beta-sodium azide by GW (G0W0@PBEsol) → computed lowest direct band-gap energy E_dir 7.760 eV
AlIn3P4 (P3m1, #156) by LDA → volume 23.4 A^3/atom